DFT results

At the PBEsol+DMFT level, Mn3WFe2B4 (Amm2) shows a largest long-lived d-shell local moment in the paramagnetic state of 1.477 Bohr magnetons and a highest instantaneous on-site magnetic moment of the d electrons of 2.340 Bohr magnetons. At the PBEsol+DMFT level, the Li-Pd compound LiPd2 (Fd-3m, no. 227) shows a largest long-lived d-shell local moment in the paramagnetic state of 0.044 Bohr magnetons, a highest instantaneous on-site magnetic moment of the d electrons of 0.651 Bohr magnetons and a mass enhancement m*/m of 1.090. According to PBEsol+DMFT, VPt2S6 (vanadium platinum sulfide) (C2/m, no. 12) (with the lattice vectors of SnPt2S6) has a largest long-lived d-shell local moment in the paramagnetic state of 1.180 Bohr magnetons, a highest instantaneous on-site magnetic moment of the d electrons of 1.957 Bohr magnetons and a mass enhancement m*/m of 2.076. According to PBEsol+DMFT, Mo substituting for Si (site 5 of 5) in 15R-SiC (R3m) (2.86% Mo) has a largest long-lived d-shell local moment in the paramagnetic state of 1.699 Bohr magnetons and a highest instantaneous on-site magnetic moment of the d electrons of 2.242 Bohr magnetons.